Simulation summary

[DFT (r2SCAN)] Sc₃Rh₄Si₄ [Immm]: imaginary part of the interband dielectric function at 3 eV = 15, imaginary part of the interband dielectric function at 5 eV = 8.1
[r2SCAN+rVV10] Sn2TaS2 [P63/mmc]: imaginary part of the interband dielectric function at 0.5 eV = 67, imaginary part of the interband dielectric function at 0.75 eV = 35, imaginary part of the interband dielectric function at 1 eV = 40, imaginary part of the interband dielectric function at 1.25 eV = 30, imaginary part of the interband dielectric function at 1.5 eV = 21, imaginary part of the interband dielectric function at 2 eV = 11
[DFT (r2SCAN)] Mn3GaN [Pm-3m]: imaginary part of the interband dielectric function at 3 eV = 13, imaginary part of the interband dielectric function at 5 eV = 7.5
[DFT (r2SCAN)] Ba₃Pt₄In₄ [Immm]: imaginary part of the interband dielectric function at 3 eV = 16, imaginary part of the interband dielectric function at 5 eV = 4.8
[DFT (r2SCAN)] VNi₄Ga [C2/m]: imaginary part of the interband dielectric function at 3 eV = 16, imaginary part of the interband dielectric function at 5 eV = 6.6
[DFT (r2SCAN)] CaIn₄Ga₂ [P4/nbm]: imaginary part of the interband dielectric function at 0.5 eV = 37, imaginary part of the interband dielectric function at 0.75 eV = 26, imaginary part of the interband dielectric function at 1 eV = 39, imaginary part of the interband dielectric function at 1.25 eV = 38, imaginary part of the interband dielectric function at 1.5 eV = 38, imaginary part of the interband dielectric function at 2 eV = 37
[DFT (r2SCAN)] La₃Pd₂Al₄ [C2/m]: imaginary part of the interband dielectric function at 3 eV = 8.2, imaginary part of the interband dielectric function at 5 eV = 7.0
[DFT (r2SCAN)] La₂Ir₃AuSn₄ [P-4m2]: imaginary part of the interband dielectric function at 0.5 eV = 71, imaginary part of the interband dielectric function at 0.75 eV = 53, imaginary part of the interband dielectric function at 1 eV = 33, imaginary part of the interband dielectric function at 1.25 eV = 25, imaginary part of the interband dielectric function at 1.5 eV = 14, imaginary part of the interband dielectric function at 2 eV = 13
[DFT (r2SCAN)] Nb6SbTe [Pm-3]: imaginary part of the interband dielectric function at 3 eV = 24, imaginary part of the interband dielectric function at 5 eV = 8.9
[DFT (r2SCAN)] orthorhombic YPdAl: imaginary part of the interband dielectric function at 0.5 eV = 49, imaginary part of the interband dielectric function at 0.75 eV = 38, imaginary part of the interband dielectric function at 1 eV = 38, imaginary part of the interband dielectric function at 1.25 eV = 35, imaginary part of the interband dielectric function at 1.5 eV = 25, imaginary part of the interband dielectric function at 2 eV = 18
[DFT (r2SCAN)] CaMg₃Zn₈ [R3m]: imaginary part of the interband dielectric function at 0.5 eV = 147, imaginary part of the interband dielectric function at 0.75 eV = 102, imaginary part of the interband dielectric function at 1 eV = 59, imaginary part of the interband dielectric function at 1.25 eV = 44, imaginary part of the interband dielectric function at 1.5 eV = 41, imaginary part of the interband dielectric function at 2 eV = 27
[DFT (r2SCAN)] ordered Y₃In₀.₅Al₀.₅ [P4/mmm]: imaginary part of the interband dielectric function at 0.5 eV = 37, imaginary part of the interband dielectric function at 0.75 eV = 34, imaginary part of the interband dielectric function at 1 eV = 33, imaginary part of the interband dielectric function at 1.25 eV = 35, imaginary part of the interband dielectric function at 1.5 eV = 37, imaginary part of the interband dielectric function at 2 eV = 13